First-principles data

- Mo2C (Pbcn): DFT (r2SCAN) one-dimensional r.m.s. amplitude of vibration of molybdenum atoms at 0 K 0.032 Å, one-dimensional r.m.s. amplitude of vibration of carbon atoms at 0 K 0.051 Å
- Ga₂SrTe₄ (No. 66): r²SCAN+rVV10 one-dimensional r.m.s. amplitude of vibration of strontium atoms at 0 K 0.050 Å, one-dimensional r.m.s. amplitude of vibration of gallium atoms at 0 K 0.046 Å, one-dimensional r.m.s. amplitude of vibration of tellurium atoms at 0 K 0.042 Å
- c-Zr3N4 (I-43d): DFT (r2SCAN) one-dimensional r.m.s. amplitude of vibration of zirconium atoms at 0 K 0.033 Å, one-dimensional r.m.s. amplitude of vibration of nitrogen atoms at 0 K 0.052 Å
- BaLaCuO₅B (No. 100): DFT (r2SCAN) one-dimensional r.m.s. amplitude of vibration of barium atoms at 0 K 0.037 Å, one-dimensional r.m.s. amplitude of vibration of lanthanum atoms at 0 K 0.032 Å, one-dimensional r.m.s. amplitude of vibration of copper atoms at 0 K 0.039 Å, one-dimensional r.m.s. amplitude of vibration of boron atoms at 0 K 0.053 Å, one-dimensional r.m.s. amplitude of vibration of oxygen atoms at 0 K 0.062 Å
- 1T-RhTe₂: r²SCAN+rVV10 one-dimensional r.m.s. amplitude of vibration of rhodium atoms at 0 K 0.037 Å, one-dimensional r.m.s. amplitude of vibration of tellurium atoms at 0 K 0.038 Å
- Ca4SbPO (I4mm): DFT (r2SCAN) one-dimensional r.m.s. amplitude of vibration of calcium atoms at 0 K 0.054 Å, one-dimensional r.m.s. amplitude of vibration of antimony atoms at 0 K 0.038 Å, one-dimensional r.m.s. amplitude of vibration of phosphorus atoms at 0 K 0.056 Å, one-dimensional r.m.s. amplitude of vibration of oxygen atoms at 0 K 0.058 Å
- SnVO2 (C2/m): r²SCAN+U one-dimensional r.m.s. amplitude of vibration of tin atoms at 0 K 0.040 Å, one-dimensional r.m.s. amplitude of vibration of vanadium atoms at 0 K 0.039 Å, one-dimensional r.m.s. amplitude of vibration of oxygen atoms at 0 K 0.055 Å
- Sr3(BO3)2 (R-3c): DFT (r2SCAN) one-dimensional r.m.s. amplitude of vibration of strontium atoms at 0 K 0.041 Å, one-dimensional r.m.s. amplitude of vibration of boron atoms at 0 K 0.055 Å, one-dimensional r.m.s. amplitude of vibration of oxygen atoms at 0 K 0.062 Å
- LaRbF₄ (No. 62): DFT (r2SCAN) one-dimensional r.m.s. amplitude of vibration of rubidium atoms at 0 K 0.049 Å, one-dimensional r.m.s. amplitude of vibration of lanthanum atoms at 0 K 0.034 Å, one-dimensional r.m.s. amplitude of vibration of fluorine atoms at 0 K 0.065 Å
- ScAuSrS₃ (No. 11): DFT (r2SCAN) one-dimensional r.m.s. amplitude of vibration of strontium atoms at 0 K 0.047 Å, one-dimensional r.m.s. amplitude of vibration of gold atoms at 0 K 0.035 Å, one-dimensional r.m.s. amplitude of vibration of scandium atoms at 0 K 0.048 Å, one-dimensional r.m.s. amplitude of vibration of sulfur atoms at 0 K 0.052 Å
- FeEuTeO₆ (No. 163): r²SCAN+U one-dimensional r.m.s. amplitude of vibration of europium atoms at 0 K 0.033 Å, one-dimensional r.m.s. amplitude of vibration of iron atoms at 0 K 0.039 Å, one-dimensional r.m.s. amplitude of vibration of tellurium atoms at 0 K 0.029 Å, one-dimensional r.m.s. amplitude of vibration of oxygen atoms at 0 K 0.056 Å
- NbLaO₄ (No. 88): DFT (r2SCAN) one-dimensional r.m.s. amplitude of vibration of lanthanum atoms at 0 K 0.033 Å, one-dimensional r.m.s. amplitude of vibration of niobium atoms at 0 K 0.036 Å, one-dimensional r.m.s. amplitude of vibration of oxygen atoms at 0 K 0.061 Å
- SiPN₃ (No. 9): DFT (r2SCAN) one-dimensional r.m.s. amplitude of vibration of silicon atoms at 0 K 0.039 Å, one-dimensional r.m.s. amplitude of vibration of phosphorus atoms at 0 K 0.037 Å, one-dimensional r.m.s. amplitude of vibration of nitrogen atoms at 0 K 0.051 Å
- spinel Cr₂CuTe₄: r²SCAN+rVV10 one-dimensional r.m.s. amplitude of vibration of copper atoms at 0 K 0.047 Å, one-dimensional r.m.s. amplitude of vibration of chromium atoms at 0 K 0.044 Å, one-dimensional r.m.s. amplitude of vibration of tellurium atoms at 0 K 0.037 Å
- Lu₃GdS₆ (No. 11): DFT (r2SCAN) one-dimensional r.m.s. amplitude of vibration of gadolinium atoms at 0 K 0.035 Å, one-dimensional r.m.s. amplitude of vibration of lutetium atoms at 0 K 0.034 Å, one-dimensional r.m.s. amplitude of vibration of sulfur atoms at 0 K 0.049 Å
- Ni₂CeAs₂ (No. 129): DFT (r2SCAN) one-dimensional r.m.s. amplitude of vibration of cerium atoms at 0 K 0.035 Å, one-dimensional r.m.s. amplitude of vibration of nickel atoms at 0 K 0.048 Å, one-dimensional r.m.s. amplitude of vibration of arsenic atoms at 0 K 0.039 Å
- NbBaF₇ (No. 11): DFT (r2SCAN) one-dimensional r.m.s. amplitude of vibration of barium atoms at 0 K 0.039 Å, one-dimensional r.m.s. amplitude of vibration of niobium atoms at 0 K 0.036 Å, one-dimensional r.m.s. amplitude of vibration of fluorine atoms at 0 K 0.070 Å
- Y₄O₄S₃ (No. 38): DFT (r2SCAN) one-dimensional r.m.s. amplitude of vibration of yttrium atoms at 0 K 0.036 Å, one-dimensional r.m.s. amplitude of vibration of oxygen atoms at 0 K 0.053 Å, one-dimensional r.m.s. amplitude of vibration of sulfur atoms at 0 K 0.054 Å
- Cr₃Al₂CoS₈ (No. 160): DFT (r2SCAN) one-dimensional r.m.s. amplitude of vibration of cobalt atoms at 0 K 0.045 Å, one-dimensional r.m.s. amplitude of vibration of aluminum atoms at 0 K 0.051 Å, one-dimensional r.m.s. amplitude of vibration of chromium atoms at 0 K 0.041 Å, one-dimensional r.m.s. amplitude of vibration of sulfur atoms at 0 K 0.047 Å
- In₂Ba₃O₆ (No. 139): DFT (r2SCAN) one-dimensional r.m.s. amplitude of vibration of barium atoms at 0 K 0.037 Å, one-dimensional r.m.s. amplitude of vibration of indium atoms at 0 K 0.033 Å, one-dimensional r.m.s. amplitude of vibration of oxygen atoms at 0 K 0.068 Å
- orthorhombic InLaO₃ (No. 62): DFT (r2SCAN) one-dimensional r.m.s. amplitude of vibration of lanthanum atoms at 0 K 0.034 Å, one-dimensional r.m.s. amplitude of vibration of indium atoms at 0 K 0.032 Å, one-dimensional r.m.s. amplitude of vibration of oxygen atoms at 0 K 0.060 Å
- SnCa₂Te₃ (No. 71): r²SCAN+rVV10 one-dimensional r.m.s. amplitude of vibration of calcium atoms at 0 K 0.055 Å, one-dimensional r.m.s. amplitude of vibration of tin atoms at 0 K 0.048 Å, one-dimensional r.m.s. amplitude of vibration of tellurium atoms at 0 K 0.041 Å
- Zn₂MgTeO₆ (No. 15): DFT (r2SCAN) one-dimensional r.m.s. amplitude of vibration of magnesium atoms at 0 K 0.050 Å, one-dimensional r.m.s. amplitude of vibration of zinc atoms at 0 K 0.041 Å, one-dimensional r.m.s. amplitude of vibration of tellurium atoms at 0 K 0.028 Å, one-dimensional r.m.s. amplitude of vibration of oxygen atoms at 0 K 0.054 Å
- Mn₄LiO₈ (No. 19): r²SCAN+U one-dimensional r.m.s. amplitude of vibration of lithium atoms at 0 K 0.080 Å, one-dimensional r.m.s. amplitude of vibration of manganese atoms at 0 K 0.036 Å, one-dimensional r.m.s. amplitude of vibration of oxygen atoms at 0 K 0.051 Å
- spinel Cr₂CdSe₄: DFT (r2SCAN) one-dimensional r.m.s. amplitude of vibration of cadmium atoms at 0 K 0.042 Å, one-dimensional r.m.s. amplitude of vibration of chromium atoms at 0 K 0.042 Å, one-dimensional r.m.s. amplitude of vibration of selenium atoms at 0 K 0.041 Å
- Ti₄ON₃ (No. 221): DFT (r2SCAN) one-dimensional r.m.s. amplitude of vibration of titanium atoms at 0 K 0.042 Å, one-dimensional r.m.s. amplitude of vibration of oxygen atoms at 0 K 0.052 Å, one-dimensional r.m.s. amplitude of vibration of nitrogen atoms at 0 K 0.050 Å
- elpasolite Cs2LiYCl6 (Fm-3m): r²SCAN+rVV10 one-dimensional r.m.s. amplitude of vibration of cesium atoms at 0 K 0.050 Å, one-dimensional r.m.s. amplitude of vibration of lithium atoms at 0 K 0.108 Å, one-dimensional r.m.s. amplitude of vibration of yttrium atoms at 0 K 0.042 Å, one-dimensional r.m.s. amplitude of vibration of chlorine atoms at 0 K 0.065 Å
- BaGeSi₃O₉ (No. 188): DFT (r2SCAN) one-dimensional r.m.s. amplitude of vibration of barium atoms at 0 K 0.040 Å, one-dimensional r.m.s. amplitude of vibration of germanium atoms at 0 K 0.033 Å, one-dimensional r.m.s. amplitude of vibration of silicon atoms at 0 K 0.039 Å, one-dimensional r.m.s. amplitude of vibration of oxygen atoms at 0 K 0.056 Å
- Ir₂CaSr₃O₉ (No. 14): DFT (r2SCAN) one-dimensional r.m.s. amplitude of vibration of strontium atoms at 0 K 0.042 Å, one-dimensional r.m.s. amplitude of vibration of calcium atoms at 0 K 0.042 Å, one-dimensional r.m.s. amplitude of vibration of iridium atoms at 0 K 0.025 Å, one-dimensional r.m.s. amplitude of vibration of oxygen atoms at 0 K 0.059 Å